Simulation summary

NSc2Ti (space group Immm) | r²SCAN+rVV10 | M_tot per f.u.: 0.00 Bohr magnetons
BiEuO4 (space group C2/c) | r²SCAN+rVV10 | total spin moment: 0.00 μB/formula unit
PrNiSi (space group P4/nmm) | HISS (remark: another spin order may be lower) | total spin moment: 2.47 μB/formula unit
HLuS2 (space group Cmc2_1) | r²SCAN+rVV10 | net moment per formula unit: 0.00 μB